Calculated properties

rev-vdW-DF2 gives a two-dimensional crystal of 3R-MoS2 (R3m, no. 160) (layer count 3) a cleavage energy of 0.44 J/m².
r2SCAN+rVV10 predicts that a sheet of HfZr2SnSe8 (C2/m) (1 layer) has a cleavage energy of 0.28 J/m².